Simulation summary

According to r2SCAN meta-GGA, AgCrTiS4 (space group P2/m, no. 10) has an elastic shear modulus of 23.0 GPa, an elastic modulus (E) of 61.4 GPa, a Poisson's coefficient ν of 0.34, a mass density of 4.18 g cm⁻³, an incompressibility K of 60.4 GPa and an A_U of 4.1.

According to r²SCAN+rVV10, NpB6O12 (space group P1, no. 1) has an elastic shear modulus of 31 GPa and an elastic modulus (E) of 76 GPa.

According to r2SCAN meta-GGA, Tc3Al2Si4 (space group C2) has an elastic shear modulus of 127 GPa and an elastic modulus (E) of 317 GPa.

According to r²SCAN+rVV10, La2ZnBi4 (space group P-4m2) has an elastic shear modulus of 31.4 GPa, an elastic modulus (E) of 79.6 GPa, a Poisson's coefficient ν of 0.27, a mass density of 9.20 g cm⁻³, an incompressibility K of 54.9 GPa and an A_U of 0.55.

According to r2SCAN meta-GGA, ScTaB4 (space group Immm, no. 71) has an elastic shear modulus of 257 GPa, an elastic modulus (E) of 580 GPa, a Poisson's coefficient ν of 0.13, a mass density of 7.96 g cm⁻³, an incompressibility K of 258 GPa and an A_U of 0.15.

At the r2SCAN meta-GGA level, Y2AuSi3 (space group Fddd, no. 70) shows an elastic shear modulus of 67 GPa and an elastic modulus (E) of 167 GPa.

According to r²SCAN+rVV10, Ca6Te5Se (space group C2/m, no. 12) has an elastic shear modulus of 28.7 GPa, an elastic modulus (E) of 70.5 GPa, a Poisson's coefficient ν of 0.23, a mass density of 4.29 g cm⁻³, an incompressibility K of 43.2 GPa and an A_U of 0.52.

According to r2SCAN meta-GGA, SrAu11Ga (space group C2/m, no. 12) has an elastic shear modulus of 18.6 GPa, an elastic modulus (E) of 52.8 GPa, a Poisson's coefficient ν of 0.42, a mass density of 15.5 g cm⁻³, an incompressibility K of 109 GPa and an A_U of 1.9.

According to r2SCAN meta-GGA, Sc2RuAl (space group P4/mmm, no. 123) has an elastic shear modulus of 63.4 GPa, an elastic modulus (E) of 159 GPa, a Poisson's coefficient ν of 0.26, a mass density of 5.06 g cm⁻³, an incompressibility K of 108 GPa and an A_U of 0.50.

At the r2SCAN meta-GGA level, LuYMgSnO6 (space group R3) shows an elastic shear modulus of 71 GPa and an elastic modulus (E) of 183 GPa.

According to r2SCAN meta-GGA, TaNb14Fe (space group P4/mmm) has an elastic shear modulus of 30.7 GPa, an elastic modulus (E) of 86.9 GPa, a Poisson's coefficient ν of 0.42, a mass density of 9.06 g cm⁻³, an incompressibility K of 172 GPa and an A_U of 1.7.

According to r²SCAN+rVV10, SrBi3 (space group Pm-3m, no. 221) has an elastic shear modulus of 14.4 GPa, an elastic modulus (E) of 39.2 GPa, a Poisson's coefficient ν of 0.37, a mass density of 9.38 g cm⁻³, an incompressibility K of 48.5 GPa and an A_U of 1.1.

At the r2SCAN meta-GGA level, V4InGeC2 (space group P-6m2, no. 187) shows an elastic shear modulus of 111 GPa, an elastic modulus (E) of 277 GPa, a Poisson's coefficient ν of 0.25, a mass density of 6.91 g cm⁻³, an incompressibility K of 182 GPa and an A_U of 0.20.

According to r2SCAN meta-GGA, HfTa14Nb (space group Cmmm) has an elastic shear modulus of 59.9 GPa, an elastic modulus (E) of 163 GPa, a Poisson's coefficient ν of 0.36, a mass density of 16 g cm⁻³, an incompressibility K of 193 GPa and an A_U of 0.17.

According to r²SCAN+rVV10, SrCdAsF (space group P4/nmm, no. 129) has an elastic shear modulus of 31 GPa and an elastic modulus (E) of 79 GPa.

According to r2SCAN meta-GGA, Sr5Pd2Sn (space group I4/mcm, no. 140) has an elastic shear modulus of 14.8 GPa, an elastic modulus (E) of 38.3 GPa, a Poisson's coefficient ν of 0.30, a mass density of 4.79 g cm⁻³, an incompressibility K of 31.3 GPa and an A_U of 0.27.

According to r²SCAN+rVV10, CaLaAu2Sb2 (space group P63/mmc, no. 194) has an elastic shear modulus of 31.2 GPa, an elastic modulus (E) of 81.0 GPa, a Poisson's coefficient ν of 0.30, a mass density of 8.65 g cm⁻³, an incompressibility K of 62.1 GPa and an A_U of 0.29.

According to r²SCAN+rVV10, CaScBi (space group P4/nmm, no. 129) has an elastic shear modulus of 31.0 GPa, an elastic modulus (E) of 76.4 GPa, a Poisson's coefficient ν of 0.23, a mass density of 5.74 g cm⁻³, an incompressibility K of 47.2 GPa and an A_U of 0.25.

At the r2SCAN meta-GGA level, NaMgRhH6 (space group F-43m, no. 216) shows an elastic shear modulus of 35 GPa and an elastic modulus (E) of 87 GPa.

At the r2SCAN meta-GGA level, GdPt2Si2 (space group P4/nmm, no. 129) shows an elastic shear modulus of 46 GPa and an elastic modulus (E) of 127 GPa.

According to r2SCAN meta-GGA, HfTi2Pd (space group P4mm) has an elastic shear modulus of 58.1 GPa, an elastic modulus (E) of 153 GPa, a Poisson's coefficient ν of 0.31, a mass density of 9.08 g cm⁻³, an incompressibility K of 136 GPa and an A_U of 0.86.

According to r2SCAN meta-GGA, manganese orthosilicate (Mn2SiO4) (space group I-42d, no. 122) has an elastic shear modulus of 26 GPa and an elastic modulus (E) of 74 GPa. Experimentally, Mn2SiO4 (olivine, Pnma) has a shear modulus of 54 GPa (single crystal, 298 K, isotropic average).

At the r2SCAN meta-GGA level, Nb4SnC2As (space group P-6m2, no. 187) shows an elastic shear modulus of 93.6 GPa, an elastic modulus (E) of 241 GPa, a Poisson's coefficient ν of 0.29, a mass density of 8.07 g cm⁻³, an incompressibility K of 185 GPa and an A_U of 0.54.

At the r2SCAN meta-GGA level, CaZrIr (space group P4/nmm) shows an elastic shear modulus of 15.2 GPa, an elastic modulus (E) of 42.6 GPa, a Poisson's coefficient ν of 0.40, a mass density of 7.25 g cm⁻³, an incompressibility K of 71.6 GPa and an A_U of 6.5.

According to r2SCAN meta-GGA, BaMgO2 (space group P3121, no. 152) has an elastic shear modulus of 43 GPa and an elastic modulus (E) of 110 GPa.

At the r2SCAN meta-GGA level, Ti6CrCo5 (space group Cmmm, no. 65) shows an elastic shear modulus of 86.1 GPa, an elastic modulus (E) of 219 GPa, a Poisson's coefficient ν of 0.27, a mass density of 6.60 g cm⁻³, an incompressibility K of 161 GPa and an A_U of 0.05.

At the r²SCAN+rVV10 level, RbHfF5 (space group P21/c, no. 14) shows an elastic shear modulus of 18 GPa and an elastic modulus (E) of 49 GPa.

At the r2SCAN meta-GGA level, Zr6IrPt (space group I4/mmm, no. 139) shows an elastic shear modulus of 54.0 GPa, an elastic modulus (E) of 142 GPa, a Poisson's coefficient ν of 0.31, a mass density of 9.46 g cm⁻³, an incompressibility K of 124 GPa and an A_U of 0.36.

At the r2SCAN meta-GGA level, BiWSbO6 (space group Pca21, no. 29) shows an elastic shear modulus of 46 GPa and an elastic modulus (E) of 107 GPa.

At the r²SCAN+U level, SnGeVO6 (space group P42nm) shows an elastic shear modulus of 127 GPa, an elastic modulus (E) of 323 GPa, a Poisson's coefficient ν of 0.28, a mass density of 6.02 g cm⁻³, an incompressibility K of 237 GPa and an A_U of 1.0.

According to r2SCAN meta-GGA, YFe2GeP (space group I4mm, no. 107) has an elastic shear modulus of 61.6 GPa, an elastic modulus (E) of 158 GPa, a Poisson's coefficient ν of 0.28, a mass density of 6.47 g cm⁻³, an incompressibility K of 123 GPa and an A_U of 0.15.

According to r2SCAN meta-GGA, chalcopyrite silver aluminum selenide has an elastic shear modulus of 17.6 GPa, an elastic modulus (E) of 48.1 GPa, a Poisson's coefficient ν of 0.36, a mass density of 4.94 g cm⁻³, an incompressibility K of 58.9 GPa and an A_U of 0.64. As measured, it has a density of 5.07 g/cm³ (chalcopyrite, X-ray).